Within PBEsol, Sn4AgSe5 (space group I4/m) is found to have a cell volume V of 493.8 Å³, a number of formula units Z of 2 and a volume per atom of 24.69 Å³.

Within PBEsol, WTlCl6 (space group F-43m) is found to have a unit cell volume of 898.7 Å³, a number of formula units Z of 4 and a volume per atom of 28.09 Å³.